Computed values

Crystal & Space group & Case & Method & Initial state part of the shift [eV] \\
\hline
LaIr3P2 & C2/m & La 3d core level, reference: fcc lanthanum, in space group 225 & r2SCAN & -1.20 \\
VMoO5 & P4/n & V 2p photoelectron line, reference: vanadium, in space group 229 & r2SCAN & 1.26 \\